* ZrTi4N4 (I4/m, tetragonal), (001)-plane biaxial strain: -3%: GGA-PBEsol energy relative to the unstrained cell 34.50 meV/atom, mean in-plane stress, positive in tension -17.48 GPa
* 6H-ZnS (P63mc), -1% biaxial strain in the (10-10) plane: Stillinger-Weber (force field) energy relative to the unstrained cell 1.289 meV/atom, mean in-plane stress, positive in tension -1.094 GPa
* Na3H2At (I4/mmm, tetragonal), (001)-plane biaxial strain: +1%: MS-PBEl energy relative to the unstrained cell 0.866 meV/atom, mean in-plane stress, positive in tension 0.644 GPa
* In3GaP2Sb2 (C2), +1% biaxial strain in the (100) plane: MACE-MPA-0 (machine-learned potential) energy relative to the unstrained cell 1.109 meV/atom, mean in-plane stress, positive in tension 0.607 GPa
* AlTi2N MAX phase, (0001) plane strained biaxially by +1%, remaining dimensions unchanged: CHGNet 0.3.0 (machine-learned potential) energy relative to the unstrained cell 2.172 meV/atom, mean in-plane stress, positive in tension 2.579 GPa
* Ga2Zn6Ag3BO12 (I222, orthorhombic), (010) plane strained biaxially by +2.25%, remaining dimensions unchanged: GGA-PBEsol energy relative to the unstrained cell 10.81 meV/atom, mean in-plane stress, positive in tension 6.553 GPa
* CuNi2 (P-3m1, trigonal), (0001)-plane biaxial strain: +1.5%: EAM (force field) energy relative to the unstrained cell 5.055 meV/atom, mean in-plane stress, positive in tension 4.572 GPa
* La5AgS8 (I-4), +0.8% biaxial strain in the (100) plane: MACE-MPA-0 (machine-learned potential) energy relative to the unstrained cell 0.998 meV/atom, mean in-plane stress, positive in tension 0.806 GPa
* Ti2Ba3O7 (Fmm2, orthorhombic), -2.25% uniaxial deformation along [010], cell otherwise fixed: rigid-ion Morse (force field) (remark: doubtful) energy relative to the unstrained cell 4.756 meV/atom, uniaxial stress, positive in tension -4.948 GPa
* Ca3Sr3GeO8 (C2/m, monoclinic), (001)-plane biaxial strain: +3%: r2SCAN meta-GGA energy relative to the unstrained cell 18.18 meV/atom, mean in-plane stress, positive in tension 5.880 GPa
* beta-magnesium molybdate (C2/m, monoclinic), (001)-plane biaxial strain: -2.25%: PET-OMAD-S (machine-learned potential) energy relative to the unstrained cell 7.261 meV/atom, mean in-plane stress, positive in tension -3.796 GPa
* Ca2PF (Pmmn, orthorhombic), (001)-plane biaxial strain: +3%: r2SCAN+D3(BJ) energy relative to the unstrained cell 12.30 meV/atom, mean in-plane stress, positive in tension 2.967 GPa
* CaSr2O3 (P-3m1, trigonal), (0001) plane strained biaxially by +1%, remaining dimensions unchanged: PET-OMat-S (machine-learned potential) energy relative to the unstrained cell 2.172 meV/atom, mean in-plane stress, positive in tension 2.085 GPa
* SnGe4Si7 (P3m1, trigonal), (0001)-plane biaxial strain: -1.5%: GFN1-xTB (tight binding) energy relative to the unstrained cell 5.318 meV/atom, mean in-plane stress, positive in tension -2.410 GPa
* thallium arsenic selenide (R3m, rhombohedral), +2.25% uniaxial deformation along [1-100], cell otherwise fixed: PET-OMAD-S (machine-learned potential) energy relative to the unstrained cell 1.040 meV/atom, uniaxial stress, positive in tension 0.511 GPa
* ZrGeO4 (Cmmm), +1.6% biaxial strain in the (010) plane, other dimensions held: rigid-ion Morse (force field) energy relative to the unstrained cell 12.91 meV/atom, mean in-plane stress, positive in tension 11.20 GPa
* In4GaP4Bi (R3m, rhombohedral), (0001)-plane biaxial strain: -3%: GFN1-xTB (tight binding) energy relative to the unstrained cell 16.51 meV/atom, mean in-plane stress, positive in tension -3.118 GPa
* SnPb4Te5 (R-3m, rhombohedral), (0001) plane strained biaxially by -3%, remaining dimensions unchanged: GFN1-xTB (tight binding) energy relative to the unstrained cell 34.62 meV/atom, mean in-plane stress, positive in tension -6.596 GPa
* CrTi2N3 (I4/mmm, tetragonal), (001)-plane biaxial strain: -0.75%: MACE-MPA-0 (machine-learned potential) energy relative to the unstrained cell 2.036 meV/atom, mean in-plane stress, positive in tension -4.888 GPa
* tetragonal barium titanate, strained +5.4% in shear between [100] and [001]: LDA+U (remark: doubtful) energy relative to the unstrained cell 14.77 meV/atom, shear stress 7.054 GPa
* cubic indium nitride, strained +4.5% in shear between [110] and [001]: PBEsol+D3(BJ) energy relative to the unstrained cell 6.999 meV/atom, shear stress 3.258 GPa
* Ba2AgAuSb2 (Pc), +1% uniaxial strain along [100]: r2SCAN meta-GGA energy relative to the unstrained cell 0.522 meV/atom, uniaxial stress, positive in tension 0.524 GPa
* VAg2PO6 (C2/m, monoclinic), (100)-plane biaxial strain: +1%: PET-MAD-S 1.6 (machine-learned potential) energy relative to the unstrained cell 1.468 meV/atom, mean in-plane stress, positive in tension 1.888 GPa
* ordered Ge0.375Si0.625 (R3m, rhombohedral), uniaxial [0001] strain of -0.8%: r2SCAN meta-GGA energy relative to the unstrained cell 0.761 meV/atom, uniaxial stress, positive in tension -1.450 GPa
* Ti2In2O7 (C2/m, monoclinic), (001)-plane biaxial strain: +2%: vdW-DF energy relative to the unstrained cell 6.049 meV/atom, mean in-plane stress, positive in tension 3.165 GPa
* P2-NaCoO2 (P63/mmc), +1.5% shear strain between [1-100] and [0001]: GGA-PBEsol energy relative to the unstrained cell 0.394 meV/atom, shear stress 0.911 GPa
* PdFe2Ti3 (P4/mmm, tetragonal), (001)-plane biaxial strain: +3%: EAM (force field) energy relative to the unstrained cell 4.067 meV/atom, mean in-plane stress, positive in tension 1.699 GPa
* ordered In0.25Al0.75P0.75As0.25 (Pmm2, orthorhombic), (001)-plane biaxial strain: +1.5%: r2SCAN meta-GGA energy relative to the unstrained cell 3.705 meV/atom, mean in-plane stress, positive in tension 1.746 GPa
* Pb2Cd2S3Te (Cm), +1.6% uniaxial strain along [010]: GGA-PBEsol energy relative to the unstrained cell 1.070 meV/atom, uniaxial stress, positive in tension 0.859 GPa
* zinc-blende SiGe (F-43m), +1.5% biaxial strain in the (111) plane, other dimensions held: SevenNet-l3i5 (machine-learned potential) energy relative to the unstrained cell 5.514 meV/atom, mean in-plane stress, positive in tension 2.585 GPa
* TlYSSe (P-6m2, hexagonal), uniaxial [0001] strain of -1.2%: GGA-PBEsol energy relative to the unstrained cell 0.809 meV/atom, uniaxial stress, positive in tension -0.814 GPa
* AgAuCl6 (R-3, rhombohedral), (0001) plane strained biaxially by -1.5%, remaining dimensions unchanged: r2SCAN+D3(BJ)-ATM energy relative to the unstrained cell 1.763 meV/atom, mean in-plane stress, positive in tension -0.852 GPa